Calculated properties

* Cu2RhCo4Ni [P4/mmm, #123]: rVV10 (remark: another spin order may be lower) net magnetic moment 8.32 μB/formula unit
* Ag4RuO5 [I4/m, #87]: r2SCAN meta-GGA net magnetic moment 0.00 μB per formula unit
* Na4NiPoO6 [P-1, #2]: r²SCAN+U net magnetic moment 2.00 μB/formula unit
* Ag2CdSnSe2S2 [C2, #5]: HSEsol magnetic moment 0.00 μB per formula unit
* NaAl(CO3)2 [R-3, #148]: HSE06 hybrid DFT magnetic moment per formula unit 0.00 μB
* GaMo4S8 [F-43m]: RPBE magnetic moment 1.00 μB per formula unit
* FeCo5 [P-62m, #189]: r2SCAN meta-GGA magnetic moment 11.50 μB per formula unit
* MnPtCl6 [C2]: r²SCAN+U+rVV10 net magnetic moment per f.u. 5.00 Bohr magnetons
* IrFe4Ru4 [I4/mmm, #139]: r2SCAN meta-GGA (remark: another spin order may be lower) net magnetic moment 11.18 μB per formula unit
* Sc2PdCu [Fm-3m, #225]: r²SCAN+rVV10 total magnetic moment 0.00 μB/formula unit
* Fe2CoPd2Ni [Amm2, #38]: r2SCAN meta-GGA (remark: another spin order may be lower) magnetic moment per formula unit 9.54 μB
* Ni16GaSi31 [R3m, #160]: r2SCAN meta-GGA magnetic moment per formula unit 0.00 μB
* LaMn2Ge2C [P4/mmm]: DFT (PBEsol) (remark: another spin order may be lower) net magnetic moment 1.14 μB per formula unit
* Fe2CoB [I-4]: r2SCAN meta-GGA total magnetic moment 6.37 μB per formula unit
* Co4NiCu [P-6, #174]: vdW-DF2 magnetic moment 6.79 μB per formula unit
* NiCu [Pm-3m]: DFT-LDA total spin moment 0.12 μB per formula unit
* KCu2Te2 [I4/mmm, #139]: r²SCAN+rVV10 total magnetic moment 0.00 μB/formula unit
* La2CuNSe2 [Ibam, #72]: DFT (PBE) magnetic moment 0.00 μB/formula unit
* alpha-LiNH2 [I-4]: HSE06 hybrid DFT magnetic moment 0.00 μB per formula unit
* Zn3MnFe8S16 [P-421c]: r2SCAN meta-GGA total spin moment 5.00 μB/formula unit
* TcRu2 [Cmcm, #63]: r2SCAN meta-GGA net moment per formula unit 0.00 μB
* Ca4SeS3 [Pm-3m, #221]: r²SCAN+rVV10 total spin moment 0.00 μB per formula unit
* ScVB4 [P6/mmm, #191]: r2SCAN meta-GGA magnetic moment per formula unit 0.00 μB
* BaHS(BH4) [Cm, #8]: r2SCAN meta-GGA magnetic moment per formula unit 0.00 μB
* NaGe3P3 [Pmc21]: r2SCAN meta-GGA net moment 0.00 μB/formula unit
* (HF)(NF3) [P21, #4]: r²SCAN+D4 net moment 0.00 μB/formula unit
* UB2 [P6/mmm]: r2SCAN meta-GGA (remark: the magnetic order is undecided) total magnetic moment per formula unit 1.20 μB
* CaF2-type CoSi2: OFR2 total spin moment 0.00 μB/formula unit
* rutile MnF2 [P42/mnm]: LDA+U magnetic moment 0.00 μB per formula unit
* full-Heusler LiRhGa2: DFT (PBE) total spin moment per formula unit 0.00 μB
* In2Sn17 [P1, #1]: r²SCAN+rVV10 magnetic moment 0.00 μB per formula unit
* Sc3Co7B2 [R-3m, #166]: r2SCAN meta-GGA magnetic moment per formula unit 0.00 μB